DFT results

[HSE06 + SOC] Sr5Si3 in I4/mcm, #140: Seebeck coefficient at zero doping and 300 K with 1/τ(E) ∝ DOS(E) = -17 uV/K, Seebeck coefficient at zero doping and 600 K with 1/τ(E) ∝ DOS(E) = -17 uV/K, Seebeck coefficient at zero doping and 900 K with 1/τ(E) ∝ DOS(E) = -35 uV/K
[DFT-r2SCAN] Sc6C2O2N in C2/m: interstitial electron count per f.u. = 0.61
[DFT-PBEsol] Cu2Cr4CN in Pmm2, #25: N(E) within ~0.2 eV of EF = 0.728 states/eV per atom, highest spin magnetic moment among all atomic sites = 0.682 μB
[DFT-PBEsol] chalcopyrite-type zinc germanium phosphide, +2.25% shear deformation between [100] and [001]: minimum optical phonon frequency ω_min at the Γ point (imaginary modes negative) = 92.97 cm^-1